When monoclinic SnGe3Se2Te2 (Cm) is calculated with PBEsol, the conventional cell volume (16 atoms) is 402.8 Å³ and the volume per atom is 25.18 Å³.

We ran PBEsol on K4CuAlF8 (C2/m) and found that its conventional cell volume (28 atoms) is 435.8 Å³ and its volume per atom is 15.57 Å³.

When cubic NiAu3Al8 (Pm-3m) is calculated with r²SCAN, the conventional cell volume (Z = 1) is 207.8 Å³.

We ran LDA on YNiB4 (Cmmm) and found that its conventional cell volume is 220.3 Å³ and its number of formula units Z is 4.

When triclinic C12H11BrO4 (P-1) is calculated with r2SCAN+rVV10, the conventional cell volume is 537.6 Å³ and the number of formula units Z is 2.

When half-Heusler LiZnP is calculated with PBEsol, the conventional cell volume (12 atoms) is 182.7 Å³ and the volume per atom is 15.22 Å³.

When tetragonal Ba2MgS2Br2 (I4/mmm) is calculated with r2SCAN+D4, the conventional cell volume is 406.8 Å³, the number of formula units Z is 2 and the volume per atom is 29.05 Å³.

When InSb (P63/mmc) is calculated with PBEsol, the conventional cell volume is 110.7 Å³, the number of formula units Z is 2 and the volume per atom is 27.67 Å³.

When 6H-ZnS (P63mc) is calculated with revPBE+D3, the conventional cell volume is 235.6 Å³ and the number of atoms in the cell is 12.

When 1T-HfS2 is calculated with rVV10, the conventional cell volume (Z = 1) is 68.15 Å³ and the volume per atom is 22.72 Å³.

We ran r²SCAN on FeB (Cmcm) and found that its conventional cell volume is 64.48 Å³ and its number of atoms in the cell is 8.

When beta-Al2TiO5 is calculated with SevenNet-0 (machine-learned potential), the conventional cell volume is 334.9 Å³ and the number of formula units Z is 4.